Calculated properties

Formula	Theory	Remark	S$_{vib}$(300 K) [k_B per atom]	Zero point energy E$_{ZP}$ [meV/atom]
melt-quenched amorphous silicon magnesium oxynitride (Mg/(Si+Mg) = 0.35, N/(N+O) = 0.56)	r2SCAN+rVV10	a learned potential made the glass	1.53	98.9
melt-quenched amorphous La$_{0.58}$Al$_{0.42}$O$_{1.5}$	r2SCAN+rVV10	a learned potential made the glass	2.59	66.3
melt-quenched amorphous Ta$_{0.5}$La$_{0.31}$Hf$_{0.19}$O$_{2.1}$	r2SCAN+rVV10	a learned potential made the glass	2.63	65.8
melt-quenched amorphous silicon-boron-hydrogen (61 at.% Si, 33 at.% B and 6 at.% H, ρ = 2.066 g/cm³)	r2SCAN+rVV10	a learned potential made the glass	1.95	84.6